First-principles data

orthorhombic Y2Al3 (Fdd2) by r2SCAN -> unit cell volume 902.0 Å³, number of atoms in the cell 40
orthorhombic Sr2Al2O5 (Ima2) by r2SCAN -> unit cell volume 447.1 Å³, number of formula units Z 4
rhombohedral Cd2HgCu2S5 (R3m) by MACE-MPA-0 (machine-learned potential) -> unit cell volume (hexagonal axes, 30 atoms) 681.0 Å³
trigonal CuNiAl (P3m1) by LDA -> unit cell volume 70.88 Å³, number of atoms in the cell 6
Sr2Ca2Bi2S (I4/mmm) by r2SCAN+rVV10 -> unit cell volume 468.9 Å³, number of formula units Z 2
K2SO4 (Pnma) by PBEsol -> unit cell volume (Z = 4) 430.4 Å³
monoclinic ordered Ga0.75Al0.25As0.5P0.5 (Cm) by SevenNet-l3i5+D3(BJ) (machine-learned potential) -> unit cell volume 341.6 Å³, number of atoms in the cell 16, volume per atom 21.35 Å³
NiH6I2 (C2/m) by r2SCAN+rVV10 -> unit cell volume (18 atoms) 328.3 Å³, volume per atom 18.24 Å³
rhombohedral Ga3ScO6 (R3) by SevenNet-l3i5 (machine-learned potential) -> unit cell volume (hexagonal axes) 316.1 Å³, number of formula units Z 3
orthorhombic ScHf2Sb (Cmcm) by r2SCAN -> unit cell volume 367.4 Å³, number of formula units Z 4
VMoN2 (P-6m2) by PBE -> unit cell volume (Z = 2) 75.20 Å³
rhombohedral CaPbC2O6 (R-3) by r2SCAN -> unit cell volume (hexagonal axes, 30 atoms) 400.6 Å³
tetragonal MnRh2Al3 (P4/mmm) by MACE-MPA-0 (machine-learned potential) -> unit cell volume (Z = 1) 79.79 Å³, volume per atom 13.30 Å³
monoclinic Ir2Sb2SeS (P2_1) by HSE06 -> unit cell volume 228.6 Å³, number of formula units Z 2
tetragonal Sr2NiIr3Ga4 (P-4m2) by r2SCAN -> unit cell volume 186.8 Å³, number of formula units Z 1
orthorhombic Ba2LaAlTe5 (Cmc2_1) by r2SCAN+rVV10 -> unit cell volume (Z = 4) 1325 Å³, volume per atom 36.80 Å³